Computed values

Bi3Te (Pmm2) / r2SCAN+rVV10 / Bi–Bi nearest-neighbor distance 3.10 Å / first-neighbor distance r(Bi–Te) 3.23 Å
C5H11NO2S (P21) / r2SCAN+rVV10 / first-neighbor distance r(H–N) 1.03 Å / first-neighbor distance r(C–H) 1.09 Å / first-neighbor distance r(C–O) 1.25 Å / first-neighbor distance r(C–S) 1.80 Å
Au5ZnGa (Cmcm) / DFT-r2SCAN / first-neighbor distance r(Au–Ga) 2.47 Å / first-neighbor distance r(Au–Zn) 2.70 Å
NbCr₃Ag₂S₈ (P222₁, no. 17) / DFT-r2SCAN / first-neighbor distance r(Cr–S) 2.41 Å / first-neighbor distance r(Nb–S) 2.42 Å / first-neighbor distance r(Ag–S) 2.43 Å
BiRh₄Sr₂Sb₃ (P-4m2, no. 115) / DFT-r2SCAN / first-neighbor distance r(Rh–Sb) 2.61 Å / first-neighbor distance r(Rh–Bi) 2.69 Å / first-neighbor distance r(Sr–Rh) 3.48 Å
C₁₂H₁₀I₃N₂Sb (P-1, no. 2) / r2SCAN+rVV10 / first-neighbor distance r(H–C) 1.08 Å / first-neighbor distance r(N–C) 1.34 Å / C–C nearest-neighbor distance 1.35 Å / first-neighbor distance r(N–Sb) 2.42 Å / first-neighbor distance r(Sb–I) 2.82 Å / first-neighbor distance r(H–I) 2.95 Å
Mn₄CaP₁₂ (Im-3, no. 204) / DFT-r2SCAN / P–P nearest-neighbor distance 2.28 Å / first-neighbor distance r(Mn–P) 2.32 Å / first-neighbor distance r(Ca–P) 3.05 Å
BaSbO₂I (Cmcm, no. 63) / r2SCAN+rVV10 / first-neighbor distance r(Sb–O) 2.11 Å / first-neighbor distance r(Ba–O) 2.71 Å / first-neighbor distance r(Ba–I) 3.47 Å
Tl₂Cs₂Sb (C2/c, no. 15) / r2SCAN+rVV10 / first-neighbor distance r(Tl–Sb) 3.09 Å / first-neighbor distance r(Cs–Tl) 3.81 Å
WLaON₂ (P2₁/c, no. 14) / DFT-r2SCAN / first-neighbor distance r(W–N) 1.92 Å / first-neighbor distance r(W–O) 2.11 Å / first-neighbor distance r(La–O) 2.48 Å
silver potassium nitrate (C2/c, no. 15) / DFT-r2SCAN / first-neighbor distance r(N–O) 1.25 Å / first-neighbor distance r(Ag–O) 2.36 Å / first-neighbor distance r(K–O) 2.67 Å
SnZn₂PdSr (Imm2, no. 44) / DFT-r2SCAN / Zn–Zn nearest-neighbor distance 2.54 Å / first-neighbor distance r(Pd–Zn) 2.56 Å / first-neighbor distance r(Pd–Sn) 2.66 Å / first-neighbor distance r(Sr–Zn) 3.37 Å
ZrSe₃O₉ (Cc, no. 9) / DFT-r2SCAN / first-neighbor distance r(Se–O) 1.61 Å / first-neighbor distance r(Zr–O) 2.06 Å
AuMo₂Hf₃ (P4/mmm, no. 123) / DFT-r2SCAN / first-neighbor distance r(Hf–Mo) 2.81 Å / first-neighbor distance r(Hf–Au) 2.96 Å
Ba2PtGe (P21/m) / DFT-r2SCAN / first-neighbor distance r(Pt–Ge) 2.54 Å / first-neighbor distance r(Ba–Pt) 3.18 Å
Y14Ge4O29F5 (P1) / DFT-r2SCAN / first-neighbor distance r(Ge–O) 1.75 Å / first-neighbor distance r(Y–F) 2.16 Å / first-neighbor distance r(Y–O) 2.20 Å
VTiLa₂S₆ (P2₁/c, no. 14) / DFT-r2SCAN / first-neighbor distance r(Ti–S) 2.41 Å / first-neighbor distance r(V–S) 2.45 Å / first-neighbor distance r(La–S) 2.87 Å
YNb2Mn9 (C2/m) / DFT-r2SCAN / Mn–Mn nearest-neighbor distance 2.44 Å / first-neighbor distance r(Nb–Mn) 2.87 Å / first-neighbor distance r(Y–Mn) 2.95 Å
Rh₂CrNa₃Se₆ (C2/m, no. 12) / DFT-r2SCAN / first-neighbor distance r(Rh–Se) 2.52 Å / first-neighbor distance r(Cr–Se) 2.56 Å / first-neighbor distance r(Na–Se) 2.95 Å
MnMoAs₂ (Pmn2₁, no. 31) / DFT-r2SCAN / first-neighbor distance r(Mn–As) 2.48 Å / first-neighbor distance r(Mo–As) 2.48 Å
K2AgFeF6 (R-3) / r2SCAN+U / first-neighbor distance r(Fe–F) 1.94 Å / first-neighbor distance r(Ag–F) 2.40 Å / first-neighbor distance r(K–F) 2.67 Å
Al₂SrGe₂O₈ (P-3, no. 147) / DFT-r2SCAN / first-neighbor distance r(Al–O) 1.70 Å / first-neighbor distance r(Ge–O) 1.70 Å / first-neighbor distance r(Sr–O) 2.58 Å
AlGaAg₂Ba (Imm2, no. 44) / DFT-r2SCAN / first-neighbor distance r(Ag–Ga) 2.63 Å / first-neighbor distance r(Ga–Al) 2.66 Å / first-neighbor distance r(Ba–Ag) 3.48 Å
K4Ag3Cl10 (I4/mmm) / r2SCAN+rVV10 / first-neighbor distance r(Ag–Cl) 2.51 Å / first-neighbor distance r(K–Cl) 3.06 Å